Simulation summary

Ta2MoRh (space group Fm-3m) by r2SCAN -> SC gap 0.84 meV, relative variation of the superconducting energy gap Δ 63 %, London penetration length 49 nm, coherence length 66 nm, electronic specific heat coefficient γ including electron-phonon enhancement 13 mJ/(K² mol of formula units), total density of states at EF (spin up + spin down) 0.82 per eV per atom
Hf2GaN (space group P63/mmc, no. 194) by r2SCAN -> SC gap 0.043 meV, London penetration length 52 nm, coherence length 2200 nm, electronic specific heat coefficient γ including electron-phonon enhancement 3.9 mJ/(K² mol of formula units), total density of states at EF (spin up + spin down) 0.30 per eV per atom, plasma frequency 4.4 eV
BaPd5 (space group P6/mmm) by r2SCAN -> SC gap 0.019 meV, London penetration length 55 nm, coherence length 3100 nm, electronic specific heat coefficient γ including electron-phonon enhancement 18 mJ/(K² mol of formula units), total density of states at EF (spin up + spin down) 0.90 per eV per atom, plasma frequency 4.2 eV
In2Ti5N3 (space group R-3m, no. 166) by r2SCAN -> SC gap 0.47 meV, relative variation of the superconducting energy gap Δ 110 %, London penetration length 85 nm, coherence length 81 nm, electronic specific heat coefficient γ including electron-phonon enhancement 20 mJ/(K² mol of formula units), total density of states at EF (spin up + spin down) 0.55 per eV per atom